{"formula": "BaNi2Ge2", "sg": "I4/mmm", "xc": "r2SCAN+rVV10", "net moment [μB per formula unit]": 0.00}
{"formula": "TaNb2TiCo8", "sg": "P3m1", "xc": "GGA-PBEsol", "remark": "another spin order may be lower", "magnetic moment [μB per formula unit]": 2.94}
{"formula": "MnOsSn", "sg": "P63/mmc", "xc": "GGA-PBEsol", "remark": "doubtful; another spin order may be lower", "net magnetic moment [μB per formula unit]": 2.98}
{"formula": "KCuVN2", "sg": "P-4m2", "xc": "GGA-PBE", "remark": "another spin order may be lower", "total spin moment [μB per formula unit]": 0.87}
{"formula": "CsK2MnF6", "sg": "I4/mmm", "xc": "r²SCAN", "remark": "another spin order may be lower", "net moment per formula unit [μB]": 4.0}
{"formula": "Nd2Te3O12", "sg": "C2/c", "xc": "r²SCAN", "remark": "4f moments left out", "net moment [μB per formula unit]": 0.00}
{"formula": "ScAlCO", "sg": "P63mc", "xc": "HSE06", "magnetic moment [μB/formula unit]": 0.00}
{"formula": "InGaTe3", "sg": "Cc", "xc": "r2SCAN+rVV10", "net magnetic moment per formula unit [μB]": 0.00}
{"formula": "BaMg4Si2", "sg": "Cmmm", "xc": "r²SCAN", "total magnetic moment [μB/formula unit]": 0.00}
{"formula": "Tc7SiO24", "sg": "R-3", "xc": "r²SCAN", "total magnetic moment [μB per formula unit]": 0.00}
{"formula": "RbBe2PS", "sg": "Amm2", "xc": "r²SCAN", "magnetic moment [μB per formula unit]": 0.00}
{"formula": "MnAs", "sg": "P63/mmc", "xc": "LDA (VWN)", "total spin moment per formula unit [μB]": 2.29}